First-principles data

Q: What does r2SCAN give for tetragonal Er₅NiS₄(001) surface [I4/m, no. 87] (remark: on (001), with the saddle 0.42 eV below the gas)?
A: The DFT-r2SCAN reaction barrier for NH₃ dissociation starting from the free molecule and clean surface is 0.00 eV.